Task: estimate the PBEsol result for SrHfO$_{3}$ (space group R3m, no. 160).
Answer: cell volume V (hexagonal axes) 206.3 Å³ and number of atoms in the cell 15

Q: What does r²SCAN give for Pb$_{26}$TeSe$_{27}$ (space group I4/mmm, no. 139)?
A: The unit cell volume is 3189 Å³ and the number of formula units Z is 2.

Q: What does LDA give for BC8 Ge?
A: The unit cell volume is 324.2 Å³ and the number of atoms in the cell is 16.

Task: estimate the r2SCAN+rVV10 result for Ba$_{3}$SnI$_{2}$ (space group C2/m, no. 12).
Answer: conventional cell volume (24 atoms) 1098 Å³

Q: What does r2SCAN+rVV10 give for InGeTe (space group R$\bar{3}$m, no. 166)?
A: The unit cell volume (hexagonal axes, Z = 6) is 561.6 Å³.

Task: estimate the r2SCAN-L result for wurtzite SiC.
Answer: unit cell volume 41.32 Å³, number of atoms in the cell 4 and volume per atom 10.33 Å³

Q: What does PET-OMat-S (machine-learned potential) give for BiAsS$_{3}$ (space group Pnma, no. 62)?
A: The unit cell volume is 506.6 Å³ and the number of formula units Z is 4.

Q: What does r2SCAN+rVV10 give for GeSiC2 (space group P-6m2)?
A: The unit cell volume is 60.62 Å³ and the number of atoms in the cell is 4.

Task: estimate the MACE-MPA-0 (machine-learned potential) result for Ba$_{2}$RuInO$_{6}$ (space group Fm$\bar{3}$m, no. 225) (remark: not the ground state).
Answer: conventional cell volume (Z = 4) 575.9 Å³

Q: What does r²SCAN give for HfAg$_{3}$ (space group P4/nmm, no. 129)?
A: The volume of the unit cell is 148.4 Å³ and the number of formula units Z is 2.

Task: estimate the r²SCAN result for ordered GaP$_{0.6}$Sb$_{0.4}$ (space group Imm2, no. 44).
Answer: cell volume (20 atoms) 467.2 Å³

Q: What does r2SCAN+rVV10 give for LiInSi$_{2}$O$_{6}$ pyroxene?
A: The conventional cell volume (Z = 4) is 446.0 Å³ and the volume per atom is 11.15 Å³.

Q: What does r²SCAN give for ScFe6P4 (space group P-6m2)?
A: The unit cell volume (Z = 1) is 131.6 Å³.

Task: estimate the LDA+U result for ordered CuIn$_{0.5}$Al$_{0.5}$Se$_{2}$ (space group P$\bar{3}$m1, no. 164).
Answer: unit-cell volume (8 atoms) 188.8 Å³ and volume per atom 23.61 Å³

Task: estimate the rev-vdW-DF2 result for SbBN2 (space group P-6m2).
Answer: unit cell volume (4 atoms) 48.46 Å³

Task: estimate the r²SCAN result for BaZnSbH (space group P3m1, no. 156).
Answer: unit-cell volume (4 atoms) 94.23 Å³ and volume per atom 23.56 Å³